Calculated properties

formula	space group	functional	ħω_p [eV]	square root of the mean-square Fermi velocity [×10⁵ m/s]	product of resistivity and mean free path [×10⁻¹⁶ Ω m²]	smallest principal plasma frequency [eV]	maximum plasma frequency [eV]	ρ × λ (best axis) [×10⁻¹⁶ Ω m²]
Ag5Au2	C2/c	r2SCAN	7.52	12.0	10.8	7.26	7.65	10.3
Ba2Rh3PdSb4	P-4m2	r2SCAN	3.87	4.77	16.7	2.53	4.39	12.8
Ba2NiOsO6	P-3m1	r²SCAN+U	0.75	0.75	80.3	0.12	0.92	54.4
IrCu8	I4/mmm	r2SCAN	5.55	5.86	9.85	5.36	5.64	9.78
Pd3CuGa2	Ibam	r2SCAN	5.18	7.50	14.4	4.78	5.42	13.7
Sc4RuPt2	R-3m	r2SCAN	4.16	5.07	14.9	4.05	4.36	14.3
Ni3Pt2Al4	C2/m	r2SCAN	5.36	6.78	12.2	4.54	6.55	8.63
Hf4Al11Si	Pmmm	r2SCAN	4.45	6.31	17.4	3.43	4.88	14.4
HfTi4Ta	C2/m	r2SCAN	3.07	2.29	12.7	2.41	3.40	10.5
MgAg3Zn2	Cmmm	r2SCAN	7.79	12.9	10.9	7.22	8.33	9.69
Sc3NiPd2Ga3	P-62m	r2SCAN	3.76	3.11	13.0	3.12	4.79	8.37
CaMgAu	P-62m	r2SCAN	4.29	5.71	16.6	4.01	4.81	14.1
Sc4SiAsSe2	P2/m	r2SCAN	3.74	6.54	23.2	3.57	3.83	22.3
Sc2Pt3In5	Cmc2_1	r2SCAN	3.07	3.75	21.3	1.97	4.22	12.0
Sc2TiZn3	P4/mmm	r2SCAN	3.31	3.75	17.6	3.00	3.46	16.5
Sr2ScPd3As4	P-4m2	r2SCAN	2.99	4.34	28.4	1.16	3.57	20.8